DFT results

crystal	symmetry	theory	remark	result
Cd2SeS	P4/mmm	MACE-MPA-0 (machine-learned potential)	-	unit cell volume 89.19 Å³; number of formula units Z 1
strontium technetium oxide SrTcO₃	No. 62	r2SCAN	-	unit cell volume 247.4 Å³; number of atoms in the cell 20
scandium hafnium sulfide ScHf₂S₄	No. 38	r2SCAN	-	unit cell volume (14 atoms) 267.7 Å³
Zr8Cr	I4/mmm	r2SCAN+rVV10	-	unit cell volume 387.5 Å³; number of atoms in the cell 18; volume per atom 21.53 Å³
R8 Ge	-	GFN1-xTB (tight binding)	-	unit cell volume (hexagonal axes, 24 atoms) 538.2 Å³
cadmium manganese zinc sulfide Cd₂MnZnS₄	No. 8	PBE	-	unit cell volume 375.9 Å³; number of atoms in the cell 16
intermetallic ThCoGa₄	No. 63	r2SCAN	-	unit cell volume (Z = 4) 423.5 Å³
MgB₃N	No. 71	r2SCAN	-	unit cell volume 177.8 Å³; number of formula units Z 4; volume per atom 8.890 Å³
Nb2Fe2SnTe	P-4m2	r2SCAN+rVV10	-	unit cell volume (Z = 1) 103.3 Å³
CdZnSe2	P3m1	PBEsol	-	unit cell volume 202.4 Å³; number of formula units Z 2
K₂InGaSeS₃	No. 15	r2SCAN	-	unit cell volume 1764 Å³; number of formula units Z 8; volume per atom 27.57 Å³
hafnium zirconium oxide HfZr₂O₆	No. 29	r2SCAN	-	unit cell volume 406.8 Å³; number of formula units Z 4
YIr3Zn2	P6/mmm	r2SCAN	-	unit cell volume 100.6 Å³; number of formula units Z 1
Bi4Ta2O11	P-1	r2SCANh	-	unit cell volume 492.7 Å³; number of atoms in the cell 34
lead tin telluride Pb₅Sn₄Te₁₀	No. 12	r2SCAN	-	unit cell volume 1302 Å³; number of atoms in the cell 38
GeP₃	No. 166	PBE	-	unit cell volume (hexagonal axes) 439.4 Å³; number of formula units Z 6; volume per atom 18.31 Å³
Ga4CO4	I-4	GFN1-xTB (tight binding)	-	unit cell volume 253.5 Å³; number of formula units Z 2
intermetallic Mn₅Pt₄Au	No. 123	PBEsol	not the ground state	unit cell volume 146.1 Å³; number of formula units Z 1
tin strontium titanium oxide SnSrTi₂O₆	No. 99	PBEsol	-	unit cell volume 121.0 Å³; number of formula units Z 1; volume per atom 12.10 Å³
intermetallic Ag₃Cu₇	No. 47	PBEsol	-	unit cell volume (Z = 1) 129.6 Å³; volume per atom 12.96 Å³
Bi3GaNb12O36	Cm	r2SCANh	-	unit cell volume 1335 Å³; number of formula units Z 2
BPSe₂S₂	No. 5	r2SCAN+rVV10	-	unit cell volume (Z = 2) 281.6 Å³
ThB2O5	Pmn21	HSE06	-	unit cell volume (16 atoms) 143.0 Å³; volume per atom 8.940 Å³
Ni5Ti3O12	R3	r2SCANh	-	unit cell volume (hexagonal axes) 582.6 Å³; number of atoms in the cell 60